Crystal, Space group, Theory, Result
Cu1 Pt1 Ti2, P4/mmm, r2SCAN, density of states at the Fermi energy including spin-orbit interaction 0.82 per eV per atom; cohesive energy with SOC 5.13 eV/atom
As1 Bi1 Pd3, Immm, r2SCAN, density of states at the Fermi energy including spin-orbit interaction 0.49 per eV per atom
La2AuO2, I4/mmm, r2SCAN, density of states at the Fermi energy including spin-orbit interaction 0.29 per eV per atom
Pt5 Sc1, Cmmm, r2SCAN, density of states at the Fermi energy including spin-orbit interaction 0.94 per eV per atom; cohesive energy with SOC 5.68 eV/atom
Au1 Yb1 Zn1, Pnma, r2SCAN, density of states at the Fermi energy including spin-orbit interaction 1.20 per eV per atom
Sr2BiNiO6, P21/c, r²SCAN+U, density of states at the Fermi energy including spin-orbit interaction 0.02 per eV per atom
Ni4 Ru1 W1, Cmmm, r2SCAN, density of states at the Fermi energy including spin-orbit interaction 0.94 per eV per atom; cohesive energy with SOC 5.31 eV/atom
Nb6 Ta1 Ti8, R3̄, r2SCAN, density of states at the Fermi energy including spin-orbit interaction 1.21 per eV per atom; cohesive energy with SOC 5.44 eV/atom
SrHfZr2N4, R3m, r2SCAN, density of states at the Fermi energy including spin-orbit interaction 0.21 per eV per atom
SnBi2, C2/m, r²SCAN+rVV10, density of states at the Fermi energy including spin-orbit interaction 0.51 per eV per atom
Cu1 Pu2 Si2, C2/m, r2SCAN, density of states at the Fermi energy including spin-orbit interaction 0.83 per eV per atom
Au5 Fr8 S1, I4̄, r2SCAN, density of states at the Fermi energy including spin-orbit interaction 0.64 per eV per atom
Pd4 Sn4 Sr1, I4/m, r2SCAN, density of states at the Fermi energy including spin-orbit interaction 0.17 per eV per atom
Cu3 Ga4 Pt1 Sr2, P4̄m2, r2SCAN, density of states at the Fermi energy including spin-orbit interaction 0.44 per eV per atom
Co1 N1 Ta3, P1̄, r2SCAN, density of states at the Fermi energy including spin-orbit interaction 0.66 per eV per atom; cohesive energy with SOC 7.07 eV/atom
La2 Ni1 Pd3 Sn4, P4̄m2, r2SCAN, density of states at the Fermi energy including spin-orbit interaction 0.58 per eV per atom
Mg3 Sn2 Sr1, C2/m, r2SCAN, density of states at the Fermi energy including spin-orbit interaction 0.26 per eV per atom
Ag2 Br6 Cu1 Pb1, P1, r²SCAN+rVV10, density of states at the Fermi energy including spin-orbit interaction 0.23 per eV per atom
P1 Se1 U1, P4/nmm, r2SCAN, density of states at the Fermi energy including spin-orbit interaction 0.60 per eV per atom
Ce2 Pu1 Rb2 S6, C2/m, r²SCAN+rVV10, density of states at the Fermi energy including spin-orbit interaction 1.19 per eV per atom
Au3 Pd4 Pt1, I4/mmm, r2SCAN, density of states at the Fermi energy including spin-orbit interaction 0.94 per eV per atom
Pt5 Sc6, Immm, r2SCAN, density of states at the Fermi energy including spin-orbit interaction 0.57 per eV per atom; cohesive energy with SOC 5.73 eV/atom
Au3 In3 Sb1, R3̄, r2SCAN, density of states at the Fermi energy including spin-orbit interaction 0.36 per eV per atom
Au1 Fe1 Pt2, R3̄m, r2SCAN, density of states at the Fermi energy including spin-orbit interaction 0.61 per eV per atom
Ru1 Sb1 Ti1, Pnma, r2SCAN, density of states at the Fermi energy including spin-orbit interaction 0.66 per eV per atom
Hf2Ni3Cu4, C2/m, r2SCAN, density of states at the Fermi energy including spin-orbit interaction 0.36 per eV per atom; cohesive energy with SOC 4.91 eV/atom
BaSb2As, C2/m, r²SCAN+rVV10, density of states at the Fermi energy including spin-orbit interaction 0.14 per eV per atom
Au2 Rh1 Sc3, P4/mmm, r2SCAN, density of states at the Fermi energy including spin-orbit interaction 0.59 per eV per atom
Bi1 Ca1 O6 Rh1, P3̄1c, r2SCAN, density of states at the Fermi energy including spin-orbit interaction 0.24 per eV per atom
Au1 In5 La1, P4/mmm, r2SCAN, density of states at the Fermi energy including spin-orbit interaction 0.38 per eV per atom
La2In5Bi5, C2/m, r²SCAN+rVV10, density of states at the Fermi energy including spin-orbit interaction 0.33 per eV per atom
ScZrAu2Zn2, P-3m1, r2SCAN, density of states at the Fermi energy including spin-orbit interaction 0.53 per eV per atom